Computed values

* IrRhSrP2 [P3_221]: r²SCAN energy separation ΔE to the next valence band 0.18 eV
* AgC12N2H8Cl [C2]: r2SCAN+rVV10 energy separation ΔE to the next valence band 0.69 eV
* Na8CeO6 [R-3]: r²SCAN energy separation ΔE to the next valence band 0.00 eV
* CaH4P2O8 (monocalcium phosphate) [P-1]: r²SCAN energy separation ΔE to the next valence band 0.21 eV